## Sm3Rh2 (R-3)
r2SCAN results
plasma energy ħω_p: 1.93 eV
root mean square (RMS) electron velocity on the Fermi surface: 2.45 ×10⁵ m/s
bulk resistivity × electron mean free path: 34.8 ×10⁻¹⁶ Ω m²
min. plasma freq.: 1.91 eV
largest principal plasma frequency: 1.98 eV
resistivity scaling figure of merit ρλ for the best axis: 32.8 ×10⁻¹⁶ Ω m²

## ScAg2 (I4/mmm, no. 139), neutral vacant scandium site (VSc), Sc-rich conditions
r2SCAN results
unrelaxed formation energy E_f: 2.74 eV
change in net magnetic moment: 0.0 μ_B